First-principles data

cubic Ba3La (space group Pm-3m, cubic) by DFT (PBEsol) -> electron-phonon coupling constant λ 0.552, electronic mean free path at T = 300 K 3.366 nm
ZrHfRu2 (space group Fm-3m), on the lattice of ZrNbRu2 by DFT (PBEsol) -> electron-phonon coupling constant λ 0.150, electronic mean free path at T = 300 K 35.97 nm
cubic silver (Ag) (space group Fm-3m, cubic), -0.75% equibiaxial strain in (110) by DFT (PBEsol) -> electron-phonon coupling constant λ 0.120, electronic mean free path at T = 300 K 54.13 nm; vs experiment: unstrained Ag (Fm-3m): electron–phonon coupling constant = 0.1 (empirical, from tunnelling, Tc and specific heat)
monoclinic TaMo3 (space group P2/m, monoclinic) by r2SCAN meta-GGA -> electron-phonon coupling constant λ 0.218, electronic mean free path at T = 300 K 21.95 nm